crystal, symmetry, system, theory, result
magnesium chromite (MgCr2O4), "Fd-3m, #227", 300 K, r²SCAN+U, κL 59 W/m-K; κ_lat without phonon-isotope scattering 60 W/m-K; lattice thermal conductivity at a grain size of 100 nm 21 W/m-K; lattice thermal diffusivity (D_lat) 21 mm²/s; CV per unit volume 2.83 MJ/(m³ K); mode-heat-capacity-weighted average anharmonic linewidth as a percentage of frequency 0.43
KSi2N3, "Cmc2_1, #36", 600 K, r2SCAN, a-axis lattice thermal conductivity 19 W/m-K; κph ∥ b 19 W/m-K; LTC along the c-axis 21 W/m-K